Simulation summary

Crystal  Symmetry  Method  Remark  Result
WCl3  R-3  r²SCAN+rVV10  -  cell volume V (hexagonal axes, 24 atoms) 520.3 Å³; volume per atom 21.68 Å³
Ta2Mo3W  Cmmm  EAM (force field)  -  cell volume V 197.1 Å³; number of formula units Z 2; volume per atom 16.43 Å³
Hg2SeTe  Pmn2_1, No. 31  Stillinger-Weber (force field)  -  cell volume V 246.5 Å³; number of formula units Z 2
KAlSeTe  I2_12_12_1, No. 24  r²SCAN  -  cell volume V 523.0 Å³; number of atoms in the cell 16
Al-Ga compound AlGa  P-6m2, No. 187  GGA-PBEsol  -  cell volume V 33.78 Å³; number of formula units Z 1
AgHg2InSe4 (silver mercury indium selenide)  I-42m, No. 121  B3PW91  -  cell volume V (16 atoms) 467.7 Å³
ScHfZr2N (scandium hafnium zirconium nitride)  P4/mmm, No. 123  r²SCAN  -  cell volume V 94.16 Å³; number of formula units Z 1
Al5B3C6  Cm, No. 8  r²SCAN  -  cell volume V 334.9 Å³; number of atoms in the cell 28
Gd2Ni8PbGe  Immm  PET-OMat-S (machine-learned potential)  -  cell volume V (Z = 2) 363.3 Å³; volume per atom 15.14 Å³
Ta2InSe2S2  Imm2, No. 44  r²SCAN  -  cell volume V (Z = 2) 323.5 Å³; volume per atom 23.11 Å³
Ag-Cu-Sn compound Ag2CuSn  Pmn2_1, No. 31  GGA-PBEsol  -  cell volume V (8 atoms) 134.2 Å³
GeF4  I4/mmm, No. 139  LDA  doubtful: it relaxed to a cell whose proportions differ from the given one's by over 8%  cell volume V (10 atoms) 108.3 Å³
LaCo2C2 (lanthanum cobalt carbide)  I4/mmm, No. 139  r²SCAN  -  cell volume V 121.0 Å³; number of formula units Z 2
C4Br4S3  P-1  r²SCAN+D3(BJ)  -  cell volume V (Z = 2) 502.7 Å³
Ca2Cr2BO7  P-42_1m, No. 113  PBE+U  -  cell volume V 299.0 Å³; number of atoms in the cell 24; volume per atom 12.46 Å³
MgFeF6  R-3  PET-OMat-S (machine-learned potential)  -  cell volume V (hexagonal axes, 24 atoms) 311.7 Å³
LiCuMnO3  C2/m  PBE+U  -  cell volume V 231.6 Å³; number of formula units Z 4
Se2Br  C2/m, No. 12  HSE06+D3(BJ)  -  cell volume V (Z = 4) 317.2 Å³; volume per atom 26.43 Å³
L21 NbCo2Al  -  MACE-MPA-0 (machine-learned potential)  -  cell volume V 207.5 Å³; number of formula units Z 4
Cr-Mn-In compound Cr3Mn3In2  Amm2, No. 38  r²SCAN  -  cell volume V 268.6 Å³; number of atoms in the cell 16
Zr-Nb-Mo compound ZrNbMo4  P4/mmm, No. 123  r²SCAN  -  cell volume V (Z = 1) 101.7 Å³
HgCdZnTe3 (mercury cadmium zinc telluride)  P3m1, No. 156  GGA-PBE  -  cell volume V 204.9 Å³; number of atoms in the cell 6; volume per atom 34.15 Å³
LiB15  Imma  r²SCAN  -  cell volume V (64 atoms) 496.6 Å³
YRu4As6P6  R-3, No. 148  GGA-PBEsol  -  cell volume V (hexagonal axes, 51 atoms) 840.6 Å³